Calculated properties

[PBE0] Mg₃Zn₂S₂Te₃ [Imm2, orthorhombic]: calculated smallest direct gap = 3.087 eV
[r2SCAN + SOC] Mn2Pd6Au [Fmmm]: magnetic anisotropy constant = 0.50 MJ/m³, magnetic anisotropy energy = 0.21 meV per magnetic atom